Computed values

Compound	Symmetry	Case	expt.	Theory	Result
copper(II) orthoarsenate	P-1	-	-	r²SCAN	average on-site force constant of Cu 209 N/m; average on-site force constant of As 726 N/m; average on-site force constant of O 267 N/m
La8PTe4S3	R-3m	-	-	r2SCAN+rVV10	ε_2^inter(3 eV) 4.9; ε_2^inter(5 eV) 7.7
strontium cobaltate	C2/c	-	SrCoO3 (perovskite, Pm-3m): density = 5.605 g/cm³ (from unit-cell volume)	r2SCAN+U	ΔE_hull 7 meV atom⁻¹; volumetric mass density 5.34 g/cc
Si2SeS3	Cm	Se_S center, 2a site (0.62, 0, 0.32), most favorable growth conditions for the defect	-	r2SCAN+rVV10 with HSE06 band edges	formation energy with the Fermi level at midgap 0.02 eV
Sr2CdAsP	Cmc2_1	-	-	r2SCAN+rVV10	number of 4d electrons per cadmium atom in filled states 10; barycentre of the filled part of the Cd 4d band referenced to the valence band edge E_v -8.66 eV; number of 4s electrons per arsenic atom in filled states 1.8; barycentre of the filled part of the As 4s band referenced to the valence band edge E_v -9.84 eV; number of 4p electrons per arsenic atom in filled states 4.8; barycentre of the filled part of the As 4p band referenced to the valence band edge E_v -1.53 eV
AgFe2Mo3O12	P-1	-	-	r2SCAN+U	stiffness matrix element C44 20.1 GPa; stiffness matrix element C55 20.9 GPa; stiffness matrix element C66 16.2 GPa; stiffness matrix element C14 -1.3 GPa; stiffness matrix element C15 -12.3 GPa; stiffness matrix element C16 -0.1 GPa
Y2LuCrO	P4/mmm	at 15 GPa	-	r2SCAN+rVV10	theoretical electronic band gap 0.0 eV
KVO2(SeO4)·H2O	P2_1/c	-	-	r²SCAN	ΔE_hull 8 meV atom⁻¹; cohesive energy (E_coh) 4.26 eV/atom; volumetric mass density 3.16 g/cc
c-zirconium(IV) oxide	-	electrons	-	r2SCAN+SOC	absolute Seebeck coefficient S(T = 300 K) at doping level N = 1e+18 cm⁻³ -560 uV/K; absolute Seebeck coefficient S(T = 300 K) at doping level N = 1e+19 cm⁻³ -363 uV/K; absolute Seebeck coefficient S(T = 300 K) at doping level N = 1e+20 cm⁻³ -175 uV/K; absolute Seebeck coefficient S(T = 300 K) at doping level N = 1e+21 cm⁻³ -54 uV/K
Nb2(PO4)3	C2/c	-	-	r²SCAN	bulk modulus 84 GPa
Sr4PdGa3	Pmm2	-	-	r²SCAN	G-modulus 17.3 GPa; modulus of elasticity 44.3 GPa; Poisson's ratio ν 0.28; volumetric mass density 4.56 g/cc; modulus of hydrostatic compression 33.2 GPa; A^U 0.66
AgCu3In4Te8	P1	-	-	r²SCAN	rms displacement of Cu along one axis at 0 K 5.3 pm; rms displacement of Cu along one axis at 300 K 13.7 pm; rms displacement of Ag along one axis at 0 K 5.2 pm; rms displacement of Ag along one axis at 300 K 16.2 pm; rms displacement of In along one axis at 0 K 4.3 pm; rms displacement of In along one axis at 300 K 12.3 pm